Calculated properties

Crystal; Functional; Remark; Electronic permittivity of the film along the normal
Pnma YScO3(100) on Fm-3m NiSi2(110); r2SCAN+rVV10; this method missed its lab check; 4.43
rhombohedral Ga2O3 (0001)/Al (111) stack; r2SCAN+rVV10; this method missed its lab check; 3.95